Simulation summary

rVV10 gives YGaI$_{4}$ in #12 a unit cell volume of 483.1 Å³, a number of atoms in the cell of 12 and a volume per atom of 40.25 Å³.